Calculated properties

HSE run on cubic CeGaO3 (cerium gallate) (Pm-3m, cubic) (remark: doubtful: it includes the strain energy of another functional's geometry) finished: E_form = -2.90 eV/atom
r2SCAN+U run on Y2FeNpO8 (Cmmm) finished: E_form = -2.97 eV/atom
r²SCAN run on tetragonal Sn3CuNi16GePTeSe (I4mm, tetragonal) finished: E_form = -0.22 eV/atom
r²SCAN run on PbVO3 (P4mm) finished: E_form = -2.13 eV/atom
vdW-DF3-opt2 run on B3 aluminum phosphide finished: E_form = -0.66 eV/atom [measured: formation enthalpy = -166.5 kJ/mol (single crystal, 298 K)]
r²SCAN run on Sc2SiSe (Cmcm) finished: E_form = -1.37 eV/atom
r2SCAN+rVV10 run on orthorhombic NiBaSb2 (Fmm2, orthorhombic) finished: E_form = -0.68 eV/atom
r²SCAN run on tetragonal Pu4UO10 (I4/m, tetragonal) finished: E_form = -3.62 eV/atom
HSE run on tetragonal MoW2Ta2 (I4mm, tetragonal) finished: E_form = -0.15 eV/atom
r2SCAN+D3(BJ) run on tetragonal Ta2S (P4/nmm, tetragonal) finished: E_form = -0.74 eV/atom
r2SCAN+SOC run on TaSn2 (I4/mcm) finished: E_form = 0.04 eV/atom
PET-OMat-S (machine-learned potential) run on monoclinic Hg3Cd5S7Te (Cm, monoclinic) finished: E_form = -0.42 eV/atom
r²SCAN run on orthorhombic Pa2BaF11 (Ibam, orthorhombic) finished: E_form = -4.14 eV/atom
r²SCAN run on tetragonal ScBaAs (P4/nmm, tetragonal) finished: E_form = -1.11 eV/atom
r²SCAN run on monoclinic Ir2Rh3Cr (P21/m, monoclinic) finished: E_form = -0.11 eV/atom
r²SCAN run on LaCeCd2As2O2 (P4mm) finished: E_form = -1.97 eV/atom